Computed values

Formula & Symmetry & Theory & Result \\
\hline
tetragonal SrPtSn2Sb & No. 107 & r2SCAN & cell volume 266.6 Å³; number of atoms in the cell 10 \\
tetragonal ordered SrZr0.5Ti0.5O3 & No. 123 & PBE & cell volume 134.7 Å³; number of atoms in the cell 10 \\
cubic W4Co2C & No. 227 & r2SCAN & cell volume 1425 Å³; number of atoms in the cell 112 \\
cubic dilithium sulfide & - & PET-MAD-S 1.6+D3(BJ) (machine-learned potential) & cell volume V 178.2 Å³; number of atoms in the cell 12 \\